We ran r²SCAN+rVV10 on As2O3 in Fdd2 and found that its energy relative to competing phases is 27 meV/atom.

We ran r²SCAN on FeGeN2 in Pna21 and found that its volume is 11 Å³/atom.

When InAlN2 in P3m1 (-0.8% biaxial strain in the (0001) plane) is calculated with GGA-PBE, the calculated minimum direct energy gap is 0.862 eV. Experiment gives Al0.5In0.5N (alloy, wurtzite, P63mc) an optical gap of 2.56 eV (film, sputtered on sapphire, degenerate n-type 10^20-10^21 cm-3, Burstein-Moss shifted).

We ran r²SCAN on SnO in P21/c and found that its calculated Kane parameter E_p for the transition across the lowest direct bandgap is 0.37 eV.